ordered In<sub>0.75</sub>Ga<sub>0.25</sub>Sb (101) surface (I-42m, No. 121), outermost layer In, subsurface Sb, from the bulk band edges
functional: r2SCAN+rVV10
surface electron affinity: 4.5 eV

CuBa<sub>2</sub>F<sub>6</sub> (311) surface (Cmce, No. 64), outermost layer F, subsurface 2 F, from the bulk band edges
functional: DFT-HSE06
surface electron affinity: 3.0 eV

CrV3O9 (C2/c), (100) surface, ending in half a plane of Cr over O, from the bulk band edges
functional: DFT-HSE06
surface electron affinity: 4.7 eV

Ca<sub>2</sub>Sb<sub>2</sub>O<sub>2</sub>Se<sub>3</sub> (100) surface (C2/m, No. 12), outermost layer a half-occupied layer of Se, subsurface Ca, from the bulk band edges
functional: DFT-r2SCAN
surface electron affinity: 3.7 eV

Ga<sub>2</sub>GeO<sub>4</sub> (100) surface (Ama2, No. 40), outermost layer O, subsurface Ga, from the bulk band edges
functional: DFT-HSE06
surface electron affinity: 2.6 eV

MnOF2 (P21/c), (100) surface, ending in half a plane of O over half a plane of O and F, from the bulk band edges
functional: DFT-HSE06
surface electron affinity: 5.2 eV

MgLa<sub>2</sub>O<sub>4</sub> (111) surface (Cmce, No. 64), outermost layer O, subsurface O and La, from the bulk band edges
functional: DFT-HSE06
surface electron affinity: 0.6 eV

Nb<sub>8</sub>Cu<sub>2</sub>O<sub>21</sub> (110) surface (C2/m, No. 12), outermost layer O, subsurface O and Nb<sub>2</sub>O, from the bulk band edges
functional: DFT-r2SCAN
surface electron affinity: 4.2 eV

Mo<sub>5</sub>Cu<sub>4</sub>O<sub>17</sub> (100) surface (P-1, No. 2), outermost layer a half-occupied layer of O, subsurface O, a half-occupied layer of O and O, from the bulk band edges
functional: DFT-r2SCAN
surface electron affinity: 5.0 eV

orthorhombic Ba2SiO4 (Pnma), (101) surface, ending in 2 O over Ba, from the bulk band edges
functional: DFT-HSE06
surface electron affinity: -0.6 eV

CuLuO<sub>2</sub> (01-12) surface (R-3m, No. 166), outermost layer O, subsurface LuCu, from the bulk band edges
functional: DFT-r2SCAN
surface electron affinity: 2.1 eV

In<sub>3</sub>Ru (111) surface (P4<sub>2</sub>/mnm, No. 136), outermost layer a half-occupied layer of In, subsurface In, from the bulk band edges
functional: DFT-r2SCAN
surface electron affinity: 3.9 eV